Ba2 Nb1 O6 Sc1 (P4/mmm) was studied in DFT-PBE, where its unit cell volume equals 142.9 Å³ and its number of formula units Z equals 1.

Within r2SCAN+U+rVV10, Mn5 Mo1 O13 (P-3) is found to have a unit cell volume of 471.6 Å³ and a number of formula units Z of 2.

Within PBE+D3(BJ), Br4 Ca1 Zn1 (C2/m) is found to have a unit cell volume of 340.8 Å³, a number of atoms in the cell of 12 and a volume per atom of 28.40 Å³.

Within revPBE, Se4 Sn2 Sr1 (Fdd2) (remark: it relaxed far from the starting structure) is found to have a unit cell volume of 7616 Å³, a number of formula units Z of 32 and a volume per atom of 34.00 Å³.

Within PBE0, scheelite-type ZrGeO4 is found to have a unit cell volume (Z = 4) of 249.4 Å³ and a volume per atom of 10.39 Å³.

Within LAK, beta1-K2ThF6 is found to have a unit cell volume (9 atoms) of 141.3 Å³ and a volume per atom of 15.70 Å³.

Within DFT-r2SCAN, Al1 B4 Be4 In3 S16 (P-4) is found to have a unit cell volume of 491.1 Å³ and a number of formula units Z of 1.

Within DFT (LDA), defect chalcopyrite ZnAl2Se4 is found to have a unit cell volume (14 atoms) of 318.5 Å³.

Cs2 Pt1 (P63/mmc) was studied in MACE-MPA-0 (machine-learned potential), where its unit cell volume (Z = 2) equals 252.4 Å³.

Within PET-MAD-S 1.6 (machine-learned potential), As2 Ba2 F2 Ir1 Rh1 (P-4m2) is found to have a unit cell volume (Z = 1) of 164.2 Å³ and a volume per atom of 20.52 Å³.

Gd6MnPo2 (P-62m) was studied in DFT-r2SCAN, where its unit cell volume (9 atoms) equals 270.4 Å³.

Cr5 Cu1 (P4/mmm) was studied in DFT-PBEsol, where its unit cell volume (6 atoms) equals 67.73 Å³.